Calculated properties

crystal, symmetry, system, functional, remark, total magnetic moment per atom [μB per atom], measured
triclinic Bi4O7, "P-1, #2", -, r2SCAN, -, 0.00, -
D019 MoCo3, "P63/mmc, #194", "-3% [1-100] uniaxial strain, lateral dimensions fixed", PBEsol, -, 0.16, -
tetragonal RuPd4Pt15, "P4/mmm, #123", -, r2SCAN, -, 0.00, -
orthorhombic Cu8Hg3Ge4OsTe8S8, "Imm2, #44", -, r2SCAN, -, 0.00, -
cubic Li2BiNi3O8, "P4332, #212", -, r2SCAN+U, -, 0.21, -
orthorhombic Cu2ThSe3, "Cmcm, #63", -, r2SCAN, -, 0.00, -
MnOF, Pm, -, r2SCAN+U, -, 0.89, -
triclinic Hg2RuBr8, "P-1, #2", -, r2SCAN+rVV10, -, 0.00, -
cubic PuOs2, "Fd-3m, #227", -, r2SCAN, doubtful, 1.34, -
monoclinic Nb3MoO8, "Cm, #8", -, r2SCAN+U, -, 0.00, -
rhombohedral Ca7MgZr8(BO3)16, "R-3, #148", -, PBE0, -, 0.00, -
rhombohedral Sr8Ir4CoPd3, "R3m, #160", -, rMGGAC, -, 0.15, -
Fe3Ge, Pm-3m, -, r2SCAN, -, 1.95, saturation moment per atom = 1.65 μB (cubic)
tetragonal CoIr2Al3, "P4/mmm, #123", -, r2SCAN, -, 0.00, -
orthorhombic CsV2S3, "Cmcm, #63", -, r2SCAN+rVV10, -, 0.00, -
orthorhombic GeSi8C9, "Imm2, #44", -, r2SCAN, -, 0.00, -
monoclinic TiMn3, "C2/m, #12", -, r2SCAN, -, 0.00, -
tetragonal MnRu2Al3, "P4/mmm, #123", at the lattice parameters of MnFe2Al3, HSE06, "doubtful: a control may not isolate what it is meant to, or may not be quite as described", 0.59, -
monoclinic Rb3Ca2UTe6, "C2/m, #12", -, r2SCAN+rVV10, -, 0.00, -
monoclinic CsYFeCl6, "C2, #5", -, r2SCAN+U+rVV10, -, 0.44, -
GeAs2Te4, R-3m, -, HSE06+D3, -, 0.00, -
rhombohedral lithium niobite (LiNbO2), "R3m, #160", -, r2SCAN, -, 0.00, -
Gd3Ag3Si2Ge, P-62m, -, PBEsol+SOC, -, 2.33, -
orthorhombic ZnTcO3F3, "Pmn21, #31", -, r2SCAN, -, 0.00, -
orthorhombic LaAg2Bi2, "Cmcm, #63", -, r2SCAN, -, 0.00, -
tetragonal Cd4Mn8Se3S9, "P-4m2, #115", -, r2SCAN, -, 0.00, -
CaFe2O2(AsO4)2, C2/m, -, r2SCAN+U, -, 0.00, -
Fe2Sb3As, Pm, -, r2SCAN, -, 0.15, -
tetragonal Sr2K2NiO2Se2, "I4/mmm, #139", -, HSE06, -, 0.22, -
monoclinic ZnFe2F6, "P21/c, #14", -, r2SCAN+U, -, 0.00, -
tetragonal Ni3PtPd8Tl4, "I4/mmm, #139", -, r2SCAN, -, 0.18, -
rhombohedral Cu4MgRh3O8, "R-3m, #166", -, r2SCAN, the magnetic order is undecided, 0.06, -